First-principles data

Ta on CdS(10-10) by r2SCAN with HSE06 band edges (remark: this method failed a lab check: a barrier's change between two contacts on one III–V crystal; this method failed a lab check: a barrier's change between two nitrides or other such compounds on Si or Ge) -> Schottky barrier to the conduction band 0.06 eV, Schottky barrier to the valence band 2.11 eV
NbSi$_{2}$ (10-11) [P6$_{2}$22] on a BeSiN$_{2}$ (010) [Pna2$_{1}$] substrate by r2SCAN+rVV10 with HSE06 band edges (remark: this method failed a lab check: a barrier's change between two metals on one substrate) -> Schottky barrier to the conduction band 3.30 eV, Schottky barrier to the valence band 3.20 eV
Ni on SiGe(110) by r2SCAN with HSE06 band edges -> Schottky barrier to the conduction band 0.636 eV, Schottky barrier to the valence band 0.398 eV
V$_{3}$Rh on top of GaAs (110) by r2SCAN with HSE06 band edges (remark: this method failed its lab check) -> Schottky barrier to the conduction band 0.55 eV, Schottky barrier to the valence band 0.68 eV
YZn (111) [Pm-3m] on a ZnTiO$_{3}$ (0001) [R-3] substrate by r2SCAN+rVV10 with HSE06 band edges (remark: this method failed a lab check: a barrier's change between two metals on one substrate) -> Schottky barrier to the conduction band 0.58 eV, Schottky barrier to the valence band 4.18 eV
Cu (001)/SiO$_{2}$ (001) (α-cristobalite type) interface by r2SCAN+rVV10 with HSE06 band edges -> Schottky barrier to the conduction band 3.44 eV [observed: Cu on SiO2 (amorphous): Schottky barrier for electrons 3.8 eV (film, relative to Al barrier set at 3.2 eV, MOS flat-band voltage)]
CaSi on top of Ga$_{2}$AsSb (001) by r2SCAN with HSE06 band edges (remark: this method failed a lab check: a barrier's change between two contacts on one III–V crystal; this method failed a lab check: a barrier's change between two nitrides or other such compounds on Si or Ge) -> Schottky barrier to the conduction band -0.13 eV, Schottky barrier to the valence band 0.55 eV
ZrTe (11-20) [P-6m2] on a NaCl (100) [Fm-3m] substrate by r2SCAN+rVV10 with HSE06 band edges (remark: this method failed a lab check: a barrier's change between two metals on one substrate) -> Schottky barrier to the conduction band 0.996 eV, Schottky barrier to the valence band 5.69 eV
I4/mmm MoSi2(101) on C2/c Ba2ZnO3(001) by r2SCAN+rVV10 with HSE06 band edges (remark: this method failed a lab check: a barrier's change between two metals on one substrate) -> Schottky barrier to the conduction band 1.59 eV, Schottky barrier to the valence band 2.88 eV
Re (10-10) [P6$_{3}$/mmc] on a SrNb$_{2}$O$_{6}$ (101) [P2$_{1}$/c] substrate by r2SCAN+rVV10 with HSE06 band edges (remark: this method failed a lab check: a barrier's change between two metals on one substrate) -> Schottky barrier to the conduction band 0.271 eV, Schottky barrier to the valence band 4.24 eV
NbP (101) [I4$_{1}$md] on an InGaAs$_{2}$ (100) [P-4m2] [zincblende (110)] substrate by r2SCAN+rVV10 with HSE06 band edges (remark: this method failed a lab check: a barrier's change between two metals on one substrate) -> Schottky barrier to the conduction band 0.0608 eV, Schottky barrier to the valence band 0.498 eV
NbN (10-10) [P-6m2] on a MgAl$_{2}$O$_{4}$ (100) [Fd-3m] substrate by r2SCAN+rVV10 with HSE06 band edges (remark: this method failed a lab check: a barrier's change between two metals on one substrate) -> Schottky barrier to the conduction band 3.99 eV
Ho on GaN(0001) by r2SCAN with HSE06 band edges (remark: this method failed its lab check; 4f levels left out) -> Schottky barrier to the conduction band 0.93 eV, Schottky barrier to the valence band 2.22 eV
W(110) on Sr-ended SrHfO3(010) (orthorhombic perovskite structure) by r2SCAN+rVV10 with HSE06 band edges -> Schottky barrier to the conduction band 1.54 eV
single-layer PdSe$_{2}$ in contact with NbSe$_{2}$ by r2SCAN+rVV10 with HSE06 band edges (remark: this method failed a lab check: a barrier's change between two contacts, against spectra) -> Schottky barrier to the conduction band 1.68 eV, Schottky barrier to the valence band 0.566 eV
YMg (100) [Pm-3m] on a ZnGa$_{2}$S$_{4}$ (100) [I-4] substrate by r2SCAN+rVV10 with HSE06 band edges (remark: this method failed a lab check: a barrier's change between two metals on one substrate) -> Schottky barrier to the conduction band 1.17 eV, Schottky barrier to the valence band 2.40 eV